First-principles data

With r2SCAN meta-GGA, we obtain for body-centered tetragonal tin (I4/mmm) a unit-cell volume (2 atoms) of 54.27 Å³.

Calculations on LiLuTeSe (R3m) with r2SCAN meta-GGA yield a unit-cell volume (hexagonal axes) of 299.5 Å³ and a number of formula units Z of 3.

With PET-OMat-S (machine-learned potential), we obtain for Ta3Co7RuAl (P3m1) a unit-cell volume of 153.2 Å³, a number of formula units Z of 1 and a volume per atom of 12.77 Å³.

With r2SCAN meta-GGA, we obtain for Nb1 Sb2 Ta5 (P-4m2) a unit-cell volume of 146.8 Å³ and a number of formula units Z of 1.

Calculations on CsGaSb2 (P42/mnm) with r2SCAN+rVV10 yield a unit-cell volume of 573.9 Å³ and a number of atoms in the cell of 16.

With r2SCAN meta-GGA, we obtain for Ag1 O4 V1 Zn1 (Pc) a unit-cell volume of 211.8 Å³ and a number of atoms in the cell of 14.

Calculations on F6 Fe1 Rb3 (Fm-3m) with r2SCAN+U yield a unit-cell volume of 752.4 Å³, a number of atoms in the cell of 40 and a volume per atom of 18.81 Å³.

Calculations on Br6 Cs2 Li1 Rh1 (P-3m1) with DFT (PBEsol) yield a unit-cell volume of 304.4 Å³ and a number of atoms in the cell of 10.

Calculations on SbAsTe3 (C2/m) with r2SCAN+rVV10 yield a unit-cell volume of 621.4 Å³, a number of atoms in the cell of 20 and a volume per atom of 31.07 Å³.

With r2SCAN+rVV10, we obtain for Ta3S2 (Aem2) a unit-cell volume of 724.8 Å³ and a number of atoms in the cell of 40.

With EAM (force field), we obtain for Pt7Au2 (P-31m) a unit-cell volume (9 atoms) of 145.6 Å³.

With r2SCAN+D3(BJ), we obtain for SnSiSe4 (P-1) a unit-cell volume of 143.8 Å³, a number of formula units Z of 1 and a volume per atom of 23.97 Å³.